Simulation summary

According to DFT-r2SCAN, MnRu₃Ga₂ (space group No. 65) has an ω_p of 4.31 eV, a square root of the mean-square Fermi velocity of 4.70 ×10⁵ m/s, a ρλ of 13.9 ×10⁻¹⁶ Ω m², a smallest intraband plasma frequency of 3.17 eV, a maximum plasma energy ħω_p of 5.36 eV and a best-axis ρλ of 8.89 ×10⁻¹⁶ Ω m². At the DFT-r2SCAN level, Ba₃Au₄ (space group No. 71) shows an ω_p of 3.35 eV, a square root of the mean-square Fermi velocity of 4.50 ×10⁵ m/s, a ρλ of 22.7 ×10⁻¹⁶ Ω m², a smallest intraband plasma frequency of 3.12 eV, a maximum plasma energy ħω_p of 3.72 eV and a best-axis ρλ of 19.4 ×10⁻¹⁶ Ω m². At the DFT-r2SCAN level, Ni₁₄PdCu (space group No. 38) shows an ω_p of 5.63 eV, a square root of the mean-square Fermi velocity of 3.38 ×10⁵ m/s, a ρλ of 7.83 ×10⁻¹⁶ Ω m², a smallest intraband plasma frequency of 5.30 eV, a maximum plasma energy ħω_p of 5.83 eV and a best-axis ρλ of 7.36 ×10⁻¹⁶ Ω m². At the DFT-r2SCAN level, Gd₃Mg₃CuGa₂ (space group No. 189) shows an ω_p of 2.33 eV, a square root of the mean-square Fermi velocity of 3.50 ×10⁵ m/s, a ρλ of 37.8 ×10⁻¹⁶ Ω m², a smallest intraband plasma frequency of 1.48 eV, a maximum plasma energy ħω_p of 3.45 eV and a best-axis ρλ of 18.6 ×10⁻¹⁶ Ω m². At the r2SCAN+U level, Zn2Ni9O13 (space group C2/m) shows an ω_p of 1.22 eV, a square root of the mean-square Fermi velocity of 1.80 ×10⁵ m/s, a ρλ of 67.5 ×10⁻¹⁶ Ω m², a smallest intraband plasma frequency of 0.12 eV, a maximum plasma energy ħω_p of 1.97 eV and a best-axis ρλ of 27.9 ×10⁻¹⁶ Ω m². According to DFT-r2SCAN, Ca₂Fe₂CP₂ (space group No. 12) has an ω_p of 0.82 eV, a square root of the mean-square Fermi velocity of 1.47 ×10⁵ m/s, a ρλ of 124 ×10⁻¹⁶ Ω m², a smallest intraband plasma frequency of 0.46 eV, a maximum plasma energy ħω_p of 1.03 eV and a best-axis ρλ of 84.5 ×10⁻¹⁶ Ω m². According to DFT-r2SCAN, Zr₃C₂ (space group No. 70) has an ω_p of 2.66 eV, a square root of the mean-square Fermi velocity of 3.91 ×10⁵ m/s, a ρλ of 28.0 ×10⁻¹⁶ Ω m², a smallest intraband plasma frequency of 2.22 eV, a maximum plasma energy ħω_p of 3.26 eV and a best-axis ρλ of 19.4 ×10⁻¹⁶ Ω m². At the DFT-r2SCAN level, BaCu₁₂Si₆ (space group No. 166) shows an ω_p of 3.15 eV, a square root of the mean-square Fermi velocity of 4.46 ×10⁵ m/s and a ρλ of 24.3 ×10⁻¹⁶ Ω m².